DFT results

| crystal | symmetry | case | expt. | method | result |
|---|---|---|---|---|---|
| rhombohedral Ti3Mo3PtAl | R3 | - | - | r2SCAN meta-GGA | length of lattice vector a 7.059 Å; unit-cell edge length c 8.657 Å |
| orthorhombic InGa2 | Imma | - | - | r2SCAN meta-GGA | imaginary part of the interband dielectric function at 3 eV 8.0; imaginary part of the interband dielectric function at 5 eV 1.9 |
| tetragonal Fe3Pd12Pt | P4/mmm | - | - | r2SCAN meta-GGA | Fe–Pd nearest-neighbor distance 2.68 Å; smallest palladium–palladium separation d_min 2.71 Å; Pd–Pt nearest-neighbor distance 2.74 Å |
| monoclinic Al2Si2O5(OH)4 | Cc | (010) surface plane, terminated by SiO (out of AlSiO2H), with O, O, H, AlOH (out of AlSiO2H) and SiO2 beneath | Al2Si2O5(OH)4 (kaolinite, P1): surface energy = 0.25 J/m² (basal face, in dry atmosphere) | r²SCAN+rVV10 | surface energy γ 1.2 J m⁻² |
| Pb4GdSb3O13 | R3m | - | - | r2SCAN meta-GGA | valence-band effective DOS at room temperature 4.1e+20 cm^-3; energy separation to the next valence band of the same spin 0.05 eV; energy distance to the opposite-spin VBM 0.11 eV |
| monoclinic SrAl2As2 | P2/m | - | - | r2SCAN meta-GGA | energy above the convex hull 41 meV atom⁻¹; cohesive energy (E_coh) 3.77 eV per atom; calculated density 3.92 g cm⁻³ |
| monoclinic Ba3CaMo2O9 | C2 | - | - | r²SCAN+U | stiffness coefficient c44 74.8 GPa; stiffness coefficient c55 77.9 GPa; stiffness coefficient c66 70.5 GPa; stiffness coefficient c15 -10.0 GPa; stiffness coefficient c25 12.1 GPa; stiffness coefficient c35 3.0 GPa |
| monoclinic CsH5P2O6 | C2/c | - | - | r2SCAN meta-GGA | conduction-band effective mass 1.20 mₑ |
| tetragonal Y5Zn4Ga | P4/mmm | - | - | r2SCAN meta-GGA | stiffness coefficient c11 104 GPa; stiffness coefficient c12 45.8 GPa; stiffness coefficient c13 49.2 GPa; stiffness coefficient c33 104 GPa; stiffness coefficient c44 53.3 GPa; stiffness coefficient c66 51.2 GPa |
| AgZnPS4 | Pna21 | Zn on S's site, site 4a at 0.11 0.75 0.33 | - | r²SCAN with HSE06 band edges | no-phonon line energy for hole trapping by the defect in charge state -2 1.81 eV; E_rel (h⁺ capture at q = -2) 0.43 eV; ⟨ħω⟩ (h⁺ capture, initial q = -2) 27 meV; S (Huang–Rhys, lower bound) for h⁺ capture at q = -2 16.1; classical barrier ΔEb for non-radiative hole capture in the -2 charge state 1.10 eV; emission peak energy for radiative hole capture in charge state -2 1.38 eV |
| monoclinic Cs2Al2P2S | C2/m | biaxially strained by +2% in the (001) plane, cell otherwise fixed | - | GGA-PBEsol | energy difference ΔE with respect to the unstrained lattice 5.693 meV atom⁻¹; average in-plane normal stress (+ tensile, − compressive) 1.603 GPa |
| orthorhombic HfWRe2N6 | C222_1 | (102) surface plane | - | r2SCAN meta-GGA | surface energy γ 2.5 J m⁻² |
| orthorhombic La2Au3Sn6 | Cmcm | - | - | r2SCAN meta-GGA | 5s orbital population per Sn atom (occupied states) 1.5; EF-referenced center of mass of the occupied Sn 5s partial DOS -7.43 eV; 5p orbital population per Sn atom (occupied states) 2.7; EF-referenced center of mass of the occupied Sn 5p partial DOS -2.90 eV |
| ScNiRu | Imma | (121) surface, no spin | - | r2SCAN meta-GGA | WF 4.0 eV |
| rhombohedral NiGaF6 | R-3 | - | - | r²SCAN+U | heat capacity per unit mass at constant volume and 298 K 0.672 J g⁻¹ K⁻¹ |
| monoclinic MgZn2(AsO4)2 | P2_1/c | H interstitial defect, Δμ at the growth limit of lowest defect ΔHf | - | r²SCAN with HSE06 band edges | defect formation energy at the valence band maximum (q = +1) -2.07 eV; defect formation energy at the valence band maximum (q = 0) 1.90 eV; defect formation energy at the valence band maximum (q = -1) 5.37 eV |
| triclinic C12H8CoN8 | P-1 | - | - | r²SCAN+rVV10 | stiffness coefficient c24 2.0 GPa; stiffness coefficient c25 1.2 GPa; stiffness coefficient c26 3.6 GPa; stiffness coefficient c34 6.7 GPa; stiffness coefficient c35 -0.7 GPa; stiffness coefficient c36 4.3 GPa |
| MAB phase Mo2AlB2 | Cmmm | - | - | GGA-PBEsol | formation enthalpy -0.5 eV per atom |
| rhombohedral GaAlAsSb | R3m | - | - | HSE06 hybrid DFT | theoretical smallest valence-to-conduction band gap at the same k-point 0.178 eV |
| orthorhombic Ba2SrO3 | Immm | substitutional Li on the Sr site | - | r²SCAN with HSE06 band edges | zero-phonon line for electron capture in charge state 0 3.03 eV; reorganization energy for electron capture by the q = 0 defect 0.72 eV; avg. phonon energy (e⁻ capture at q = 0) 37 meV; Huang–Rhys factor S (lower bound, electron capture, q = 0) 19.4; classical energy barrier to non-radiative electron capture by the defect in charge state 0 1.84 eV; PL band maximum ħω_max for radiative capture of a CBM electron in charge state 0 2.30 eV |
| rhombohedral Na2TlMnCl6 | R3 | - | - | r²SCAN+U+rVV10 shifted to the HSE06 gap | ordinary refractive index at 589 nm 2.06; n (E ∥ c, λ = 589 nm) 2.11 |
| Ti2MnCo | P4/mmm | - | - | r²SCAN with spin–orbit coupling | Ti orbital moment for magnetization along the c axis -0.004 Bohr magnetons; Co orbital moment for magnetization along the c axis 0.033 Bohr magnetons; Ti orbital moment for magnetization along the a axis -0.005 Bohr magnetons; Co orbital moment for magnetization along the a axis 0.031 Bohr magnetons |
| 2H-molybdenum sulfide selenide | P6_3mc | temperature: 600 K | - | r²SCAN+rVV10 | third- to second-order force ratio F3/F2 in percent at classical thermal displacements 16; percent of heat-carrying phonon scattering due to four-phonon processes 4; percentage of lattice thermal conductivity from wave-like tunnelling 0.00 |
| epsilon-iron monosilicide | - | - | formation enthalpy = -78.8 kJ/mol, or -0.408 eV/atom (298.15 K) | LAK | formation enthalpy 0.0 eV per atom |